[r2SCAN+rVV10] Ba2EuTe3 (P-3m1): magnetic moment on the europium atom = 6.91 μB
[DFT (r2SCAN)] L10 VIr (P4/mmm), under +1.8% shear between [110] and [001]: lowest zone-center optical phonon frequency (negative if imaginary) = 172.5 cm⁻¹
[DFT (r2SCAN)] ScAu2Al2 (P4/nmm): D(EF) with spin-orbit interaction = 0.46 per eV per atom
[DFT (r2SCAN)] TcAlGe (I4mm): average volume per atom = 14.1 Å³ per atom
[r2SCAN+U] GaGeMoO6 (P42nm), temp. 600 K: a-axis lattice thermal conductivity of a single 100 nm grain = 6.0 W/mK, b-axis lattice thermal conductivity of a single 100 nm grain = 6.0 W/mK, c-axis lattice thermal conductivity of a single 100 nm grain = 6.5 W/mK
[DFT (r2SCAN)] La2CSe (R-3m): ε′(633 nm) = 6.3, ε″(633 nm) = 6.2
[r2SCAN+D3(BJ)] NbOBr3 (Aem2): average volume per atom = 32.3 Å³ per atom
[DFT (r2SCAN)] Ca4Pd4ZnAg (C2/m) (remark: without LO-TO splitting): highest optical phonon frequency at Γ = 222 cm⁻¹
[hybrid DFT (HSE06)] Al7BN8 (Cm), aluminum self-interstitial (Al_i): zero-phonon energy for electron capture at a centre of charge +3 = 2.91 eV, reorganisation energy λ for electron capture by a centre of charge +3 = 1.21 eV, average phonon energy for electron capture in charge state +3 = 80 meV, lower bound on the HR factor for electron capture at charge +3 = 15.1, classical barrier for electron capture by multiphonon emission at a center of charge +3 = 0.60 eV, emission peak energy for radiative electron capture in charge state +3 = 1.70 eV
[DFT (PBEsol)] Sc5PBi4 (Immm): DOS within ~0.2 eV of EF = 0.251 states/eV per atom
[DFT (r2SCAN)] Zr3PtAl3Ge2 (P-62m): ΔHf = -0.82 eV atom⁻¹
[r2SCAN+rVV10] RbLiOsBr6 (P312): conduction-band density-of-states effective mass = 10 m_0, effective density of states in the conduction band at 300 K = 8.5e+20 cm^-3, splitting between the lowest CB and the next like-spin CB = 0.05 eV, valence-band hole effective mass = 8.6 m_0, valence-band density-of-states effective mass = 7.3 m_0, effective density of states for holes at T = 300 K = 5e+20 cm^-3